Calculated properties

| Formula | Symmetry | Case | Theory | Result |
|---|---|---|---|---|
| MgGaAlSe4 | I-4, #82 | hole carriers | HSE06 + spin-orbit coupling | maximum PF/τ at room temperature 15 ×10¹⁰ W/(m K² s); maximum PF/τ at 600 K 34 ×10¹⁰ W/(m K² s); maximum PF/τ at 900 K 43 ×10¹⁰ W/(m K² s) |
| Na5Y4Si4O16F | I-4, #82 | conduction electrons | HSE06 + spin-orbit coupling | maximum PF/τ at room temperature 2.9 ×10¹⁰ W/(m K² s); maximum PF/τ at 600 K 8.1 ×10¹⁰ W/(m K² s); maximum PF/τ at 900 K 14 ×10¹⁰ W/(m K² s) |
| HgZnSeS | R3m, #160 | hole carriers | HSE06 + spin-orbit coupling | maximum PF/τ at room temperature 10 ×10¹⁰ W/(m K² s); maximum PF/τ at 600 K 34 ×10¹⁰ W/(m K² s); maximum PF/τ at 900 K 63 ×10¹⁰ W/(m K² s) |
| KBS2 | R-3c | electrons | HSE06 + spin-orbit coupling | maximum PF/τ at room temperature 15 ×10¹⁰ W/(m K² s); maximum PF/τ at 600 K 18 ×10¹⁰ W/(m K² s); maximum PF/τ at 900 K 18 ×10¹⁰ W/(m K² s) |
| MgHg3Se4 | I-42m | holes | HSE06 + spin-orbit coupling | maximum PF/τ at room temperature 6.7 ×10¹⁰ W/(m K² s); maximum PF/τ at 600 K 25 ×10¹⁰ W/(m K² s); maximum PF/τ at 900 K 48 ×10¹⁰ W/(m K² s) |
| CaSn4Se5 | Immm, #71 | hole carriers | HSE06 + spin-orbit coupling | maximum PF/τ at room temperature with a Seebeck coefficient of at least 100 μV/K in magnitude 2.9 ×10¹⁰ W/(m K² s); maximum PF/τ at 600 K with a Seebeck coefficient of at least 100 μV/K in magnitude 16 ×10¹⁰ W/(m K² s) |
| GaSiTe | R-3m, #166 | conduction electrons | HSE06 + spin-orbit coupling | maximum PF/τ at room temperature 14 ×10¹⁰ W/(m K² s); maximum PF/τ at 600 K 44 ×10¹⁰ W/(m K² s); maximum PF/τ at 900 K 86 ×10¹⁰ W/(m K² s) |
| NdSb | Fm-3m | holes | HSE06 | maximum PF/τ at room temperature 0.53 ×10¹⁰ W/(m K² s); maximum PF/τ at 600 K 2.3 ×10¹⁰ W/(m K² s); maximum PF/τ at 900 K 5.5 ×10¹⁰ W/(m K² s) |
| Ca3Sn2O7 | Cmc21, #36 | conduction electrons | HSE06 + spin-orbit coupling | maximum PF/τ at room temperature 2.7 ×10¹⁰ W/(m K² s); maximum PF/τ at 600 K 7.5 ×10¹⁰ W/(m K² s); maximum PF/τ at 900 K 13 ×10¹⁰ W/(m K² s) |
| Ca3Ga2O6 | I4/mmm, #139 | hole carriers | r²SCAN + spin-orbit coupling | maximum PF/τ at room temperature 5.9 ×10¹⁰ W/(m K² s); maximum PF/τ at 600 K 17 ×10¹⁰ W/(m K² s); maximum PF/τ at 900 K 36 ×10¹⁰ W/(m K² s) |
| Sr2BN2Cl | Pnma | holes | r²SCAN + spin-orbit coupling | maximum PF/τ at room temperature 12 ×10¹⁰ W/(m K² s) |
| Ge2Sb2Se5 | P-3m1 | holes | HSE06 + spin-orbit coupling | maximum PF/τ at room temperature 18 ×10¹⁰ W/(m K² s) |